First-principles data

According to HSE06, Sr₂FeNbO₆ (strontium iron niobate) (space group P4/mmm) has a size of the largest magnetic moment inside any iron atomic sphere of 4.01 Bohr magnetons.
At the HSE06 level, MnAuI₆ (space group C2/m) shows a size of the largest magnetic moment inside any manganese atomic sphere of 4.34 Bohr magnetons and a size of the largest magnetic moment inside any iodine atomic sphere of 0.13 Bohr magnetons.
According to HSE06, Ba3GdFe2O9 (space group P3m1) has a size of the largest magnetic moment inside any gadolinium atomic sphere of 6.83 Bohr magnetons, a size of the largest magnetic moment inside any iron atomic sphere of 3.86 Bohr magnetons and a size of the largest magnetic moment inside any oxygen atomic sphere of 0.12 Bohr magnetons.
At the HSE06 level, Cs₂RbNiBr₆ (space group P3̄m1) shows a size of the largest magnetic moment inside any nickel atomic sphere of 1.46 Bohr magnetons.
At the HSE06 level, CeNiPuO₆ (space group P3̄1c) shows a size of the largest magnetic moment inside any plutonium atomic sphere of 2.15 Bohr magnetons and a size of the largest magnetic moment inside any nickel atomic sphere of 1.68 Bohr magnetons.
At the HSE06 level, Rb₃PbCu₂F₉ (space group P3̄m1) shows a size of the largest magnetic moment inside any copper atomic sphere of 0.85 Bohr magnetons.
At the HSE06 level, Fe₂Mo₂O₇(SeO₃)₂·H₂O (space group C2/c) shows a size of the largest magnetic moment inside any iron atomic sphere of 4.01 Bohr magnetons and a size of the largest magnetic moment inside any oxygen atomic sphere of 0.11 Bohr magnetons.
At the HSE06 level, V3Cl8 (space group C2/m) shows a size of the largest magnetic moment inside any vanadium atomic sphere of 2.43 Bohr magnetons.
At the HSE06 level, Mg₃₀ZnNiO₃₂ (space group P4/mmm) shows a size of the largest magnetic moment inside any nickel atomic sphere of 1.70 Bohr magnetons.
According to HSE06, MgZn₂Rh₃O₈ (space group R3̄m) has a size of the largest magnetic moment inside any rhodium atomic sphere of 0.19 Bohr magnetons.
At the HSE06 level, Ni-diopside (CaNiSi₂O₆) shows a size of the largest magnetic moment inside any nickel atomic sphere of 1.74 Bohr magnetons.
At the HSE06 level, HgVF₆ (space group R3̄) shows a size of the largest magnetic moment inside any vanadium atomic sphere of 0.77 Bohr magnetons.
According to HSE06, Li3Fe(CO3)(PO4) (space group P21/m) has a size of the largest magnetic moment inside any iron atomic sphere of 3.42 Bohr magnetons.
According to HSE06, NaMnI₃ (space group P2₁/m) has a size of the largest magnetic moment inside any manganese atomic sphere of 4.61 Bohr magnetons.
At the HSE06 level, MgNiCrO(PO₄)₂ (space group Pnma) shows a size of the largest magnetic moment inside any nickel atomic sphere of 1.73 Bohr magnetons, a size of the largest magnetic moment inside any chromium atomic sphere of 1.67 Bohr magnetons and a size of the largest magnetic moment inside any oxygen atomic sphere of 0.24 Bohr magnetons.
According to HSE06, BaCaVF₇ (space group P2₁/c) has a size of the largest magnetic moment inside any vanadium atomic sphere of 1.51 Bohr magnetons.